Simulation summary

Y<sub>6</sub>ScGaN<sub>8</sub> [C2/m, monoclinic] was studied in PBEsol, where its volume of the unit cell equals 426.8 Å³, its number of formula units Z equals 2 and its volume per atom equals 13.34 Å³.
Within PET-MAD-S 1.6+D3(BJ) (machine-learned potential), BiAlO<sub>3</sub> [C2/m, monoclinic] is found to have a unit cell volume of 250.1 Å³, a number of formula units Z of 4 and a volume per atom of 12.51 Å³.
Mg<sub>8</sub>Ni<sub>5</sub>PdCu<sub>2</sub> [P2/m, monoclinic] was studied in r²SCAN, where its unit-cell volume equals 229.4 Å³ and its number of atoms in the cell equals 16.
Within LDA, Na<sub>3</sub>BSeS<sub>2</sub> [C2/c, monoclinic] is found to have a conventional cell volume (Z = 4) of 569.9 Å³.
RuAuSn4 [P4/mmm] was studied in rVV10, where its volume of the unit cell (Z = 1) equals 146.6 Å³ and its volume per atom equals 24.44 Å³.
Within PBEsol, LiMoC2 [R-3m] is found to have a unit-cell volume (hexagonal axes, Z = 3) of 123.4 Å³.
DyMg<sub>2</sub>In<sub>3</sub> [P4/mmm, tetragonal] was studied in r²SCAN, where its conventional cell volume equals 141.9 Å³ and its number of atoms in the cell equals 6.
Sm<sub>3</sub>WO<sub>6</sub>Cl<sub>3</sub> [P6<sub>3</sub>/m, hexagonal] was studied in r2SCAN+rVV10, where its unit cell volume (26 atoms) equals 383.2 Å³.